DFT (r2SCAN) predicts that Sc₆SiS₅ [C2/m] has a v_F,rms of 0.58 ×10⁶ m/s, a ħω_ln of 23 meV, a coupling-weighted RMS phonon energy of 26 meV, an electron-phonon coupling constant λ times mean square phonon energy of 260 meV², a phonon energy at which the cumulative electron-phonon coupling λ(ω) reaches half its total of 22 meV and a highest phonon energy ħω_max of 48 meV.
DFT (r2SCAN) predicts that LaAlSi₂ [P3̄m1] has a v_F,rms of 0.65 ×10⁶ m/s, a ħω_ln of 22 meV, a coupling-weighted RMS phonon energy of 29 meV, an electron-phonon coupling constant λ times mean square phonon energy of 320 meV², a phonon energy at which the cumulative electron-phonon coupling λ(ω) reaches half its total of 24 meV and a highest phonon energy ħω_max of 47 meV.